Calculated properties

PBE gives monoclinic AlBAs<sub>2</sub> [No. 8] a unit cell volume of 297.8 Å³ and a number of formula units Z of 4.
PBEsol predicts that ZnAl2B6 [P6/mmm, hexagonal] has a unit cell volume of 77.32 Å³ and a number of atoms in the cell of 9.
PET-OMat-S (machine-learned potential) gives orthorhombic Fe<sub>2</sub>N [No. 60] a unit cell volume (12 atoms) of 110.9 Å³.
r2SCAN gives trigonal ZnMg<sub>2</sub>Cl<sub>6</sub> [No. 162] a unit cell volume (9 atoms) of 206.5 Å³ and a volume per atom of 22.94 Å³.
PBEsol gives face-centered cubic Pt a unit cell volume of 59.98 Å³ and a number of atoms in the cell of 4.
rVV10 predicts that hexagonal MoZrSe<sub>4</sub> [No. 187] has a unit cell volume of 142.3 Å³ and a number of formula units Z of 1.
r2SCAN gives orthorhombic CdMgTe<sub>2</sub> [No. 26] a unit cell volume of 276.2 Å³ and a number of formula units Z of 2.
r2SCAN predicts that monoclinic Cd<sub>2</sub>TeO<sub>5</sub> [No. 15] has a unit cell volume (Z = 4) of 411.8 Å³.
r2SCAN predicts that monoclinic GaAl<sub>3</sub>Rh<sub>4</sub>Ge<sub>2</sub> [No. 8] has a unit cell volume (20 atoms) of 307.2 Å³.
PET-OMat-S (machine-learned potential) predicts that trigonal WNbSiC<sub>3</sub> [No. 156] has a unit cell volume (Z = 1) of 75.72 Å³.
GFN1-xTB (tight binding) gives trigonal ordered In<sub>0.5</sub>Ga<sub>0.5</sub>N [No. 156] a unit cell volume of 179.6 Å³ and a number of atoms in the cell of 12.
r2SCAN+rVV10 predicts that triclinic C<sub>15</sub>H<sub>16</sub>ClN<sub>3</sub>O<sub>4</sub> [No. 2] has a unit cell volume of 738.7 Å³, a number of atoms in the cell of 78 and a volume per atom of 9.470 Å³.
LDA gives Magnéli phase V<sub>4</sub>O<sub>7</sub> a unit cell volume of 202.4 Å³ and a number of atoms in the cell of 22.
r2SCAN predicts that trigonal Hg<sub>5</sub>Pb<sub>3</sub>S<sub>6</sub>Se<sub>2</sub> [No. 156] has a unit cell volume of 480.0 Å³ and a number of formula units Z of 1.
PBEsol gives tetragonal NiPt<sub>3</sub>Fe<sub>4</sub> [No. 139] a unit cell volume (16 atoms) of 204.9 Å³.
PET-OMat-S (machine-learned potential) gives monoclinic BiMgCu [No. 12] a unit cell volume of 289.5 Å³, a number of atoms in the cell of 12 and a volume per atom of 24.12 Å³.
r2SCAN predicts that tetragonal AlPt<sub>5</sub>P [No. 123] has a unit cell volume of 104.6 Å³, a number of atoms in the cell of 7 and a volume per atom of 14.95 Å³.
AM05 predicts that orthorhombic AlGa<sub>2</sub>NiRu<sub>2</sub>Ti<sub>2</sub>Hf [No. 38] has a unit cell volume of 266.3 Å³, a number of formula units Z of 2 and a volume per atom of 14.80 Å³.
optB86b-vdW gives rhombohedral Mg<sub>2</sub>OCl<sub>2</sub> [No. 166] a unit cell volume (hexagonal axes, Z = 3) of 242.9 Å³.
r2SCAN predicts that Na2ZnSiS4 [I-4] has a unit cell volume of 352.3 Å³, a number of atoms in the cell of 16 and a volume per atom of 22.02 Å³.
PET-OMat-S (machine-learned potential) predicts that monoclinic NiCr<sub>5</sub>Se<sub>8</sub> [No. 10] has a unit cell volume of 269.1 Å³, a number of formula units Z of 1 and a volume per atom of 19.22 Å³.
PBEsol gives ZnGeSi2N4 [I-4, tetragonal] a unit cell volume of 179.0 Å³ and a number of formula units Z of 2.
r2SCAN predicts that CsRu6Al4As2 [P4/mmm] has a unit cell volume (13 atoms) of 231.7 Å³ and a volume per atom of 17.82 Å³.
rVV10 gives orthorhombic FeCl<sub>4</sub> [No. 65] a unit cell volume of 216.5 Å³ and a number of atoms in the cell of 10.